According to r²SCAN+U, MgMnO7P2 [#5] (remark: without LO-TO splitting) has a highest zone-center phonon of 1135 cm⁻¹.

At the HSE06 level, Cl on O's site in amorphous HfO2 (mean over sites, Fermi level at the valence band's top, against Cl2 molecules and O2 molecules) (remark: this method failed its lab check; a learned potential made the glass; the carrier often lies away from the defect) shows a formation energy (charge 0) of 4.52 eV and a formation energy (charge -1) of 9.19 eV.

According to HSE06, spinel Y2CdS4 [Fd-3m] has a magnetic moment of 0.00 μB per atom.

According to r²SCAN+rVV10, BaIn2Sb [#99] has a plasma frequency of 2.96 eV, a rms Fermi velocity of 7.10 ×10⁵ m/s, a resistivity times mean free path of 40.8 ×10⁻¹⁶ Ω m², a lowest plasma frequency of 0.88 eV, a highest plasma frequency of 3.57 eV and a resistivity times mean free path along best axis of 28.3 ×10⁻¹⁶ Ω m².

According to r²SCAN-L, GaMg3Y4 [#123] has a formation energy of -0.26 eV per atom.

According to Boltzmann equation in PET-OMat, on a structure that the potential relaxed and DFT didn't, Fe4O9Ta2 [#165] (temperature: 300, grain: 50) has a mean lattice thermal conductivity at 300 K by the Boltzmann equation in a learned potential of 3.29 W/(m K), a lattice thermal conductivity in its best direction at 300 K by the Boltzmann equation in a learned potential of 3.65 W/(m K), a lattice thermal conductivity in its worst direction at 300 K by the Boltzmann equation in a learned potential of 3.11 W/(m K), a ratio of the best direction's lattice thermal conductivity to the worst's at 300 K by the Boltzmann equation in a learned potential of 1.17, a mean lattice thermal conductivity with one isotope of each element at 300 K by the Boltzmann equation in a learned potential of 3.35 W/(m K) and a mean width of the phonons, as a share of their frequency, at 300 K by the Boltzmann equation in a learned potential of 4.04 %.

At the PET-OMAD-S (machine-learned potential) level, CuIn3P2Se2 [P-4m2] shows a formation energy of -0.31 eV per atom.

At the CAM-B3LYP level, AgGaHg2Se4 [#121] shows a calculated smallest direct gap of 2.823 eV.